Simulation summary

formula & theory & remark & result \\
\hline
Ca$_2$Si (001) [Pnma] with a LaSF (001) [P4/nmm] overlayer & r²SCAN+rVV10 & - & ideal work of separation (W$_{sep}$) 0.878 J m⁻²; shortest distance across the interface 2.70 Å; interfacial dipole 1.61 eV \\
PtS$_2$ (0001) [P-3m1] with a TaB$_2$ (0001) [P6/mmm] overlayer & r²SCAN+rVV10 & this method failed a lab check: work of separation & ideal work of separation (W$_{sep}$) 2.68 J m⁻² \\
TiCoSb (110) [F-43m] with a GeTe (110) [Fm-3m] overlayer & r²SCAN+rVV10 & - & ideal work of separation (W$_{sep}$) 2.07 J m⁻²; shortest distance across the interface 2.48 Å; interfacial dipole 0.48 eV \\
ErSb (100) [Fm-3m] with a Tb (0001) [P6$_3$/mmc] overlayer & r²SCAN+rVV10 & - & ideal work of separation (W$_{sep}$) 1.97 J m⁻²; shortest distance across the interface 3.17 Å; ΔΦ (Tb relative to ErSb) -0.77 eV \\
CdS (110) [F-43m] with an AlGaAs$_2$ (100) [P-4m2] [zincblende (110)] overlayer & r²SCAN+rVV10 & - & ideal work of adhesion 1.64 J m⁻²; minimum film–substrate interatomic distance 2.31 Å; interfacial dipole 0.09 eV \\
Pm-3m LuPd(111) on C2/m BiSe2(100) & r²SCAN+rVV10 & this method failed a lab check: work of separation & ideal work of separation (W$_{sep}$) 3.35 J m⁻² \\
Rb$_2$P$_3$ (011) [Fmmm] with a ScSe (100) [Fm-3m] overlayer & r²SCAN+rVV10 & this method failed a lab check: work of separation & ideal work of separation (W$_{sep}$) 0.63 J m⁻² \\
SiC$_2$N$_4$ (110) [Pn-3m] with a Sc$_2$O$_3$ (110) [Ia-3] overlayer, lattice match 2 & r²SCAN+rVV10 & - & ideal work of separation (W$_{sep}$) 0.246 J m⁻² \\
Y$_2$SiO$_5$ (20-1) [C2/c] with a BP (110) [F-43m] overlayer & r²SCAN+rVV10 & - & ideal work of separation (W$_{sep}$) 1.29 J m⁻²; shortest distance across the interface 1.49 Å; interfacial dipole 1.77 eV \\
WC (10-10) [P-6m2] with a PtTe$_2$ (0001) [P-3m1] overlayer & r²SCAN+rVV10 & - & ideal work of separation (W$_{sep}$) 1.03 J m⁻²; shortest distance across the interface 2.20 Å; ΔΦ (PtTe$_2$ relative to WC) -0.97 eV \\
LaAlO$_3$ (110) [Pm-3m] with a CaSc$_2$O$_4$ (001) [Pnma] overlayer & r²SCAN+rVV10 & - & ideal work of separation (W$_{sep}$) 1.75 J m⁻²; shortest distance across the interface 1.85 Å; interfacial dipole -0.53 eV \\
SrSe (100) [Fm-3m] with a ZnSe (100) [F-43m] overlayer & r²SCAN+rVV10 & - & ideal work of separation (W$_{sep}$) 0.20 J m⁻²; shortest distance across the interface 3.23 Å; interfacial dipole 0.34 eV \\